crystal  symmetry  method  optical absorption per unit volume of a small spherical particle in water between 400 and 700 nm [μm²/μm³]  optical absorption per unit volume of a small spherical particle in water between 700 and 1350 nm [μm²/μm³]
tetragonal intermetallic AgAu4Zn15  P4/mmm  r2SCAN  10  1.6